| Formula | Symmetry | System | Theory | Largest lasting magnetic moment of any d shell in the paramagnetic regime [Bohr magnetons] | Largest instantaneous d-electron local moment [Bohr magnetons] |
|---|---|---|---|---|---|
| Co12P7Sc2 | P-6, hexagonal | Va_Sc^{0} center (12-fold site), 42-atom cell | PBEsol+DMFT | 0.320 | 1.430 |
| CoFe3Mo | Cm, monoclinic | - | PBEsol+DMFT | 1.678 | 2.279 |
| SrNiO3 | P63mc | - | PBEsol+DMFT | 0.000 | 1.175 |
| GaNiO6Sn2 | R3, rhombohedral | - | PBEsol+DMFT | 1.920 | 1.948 |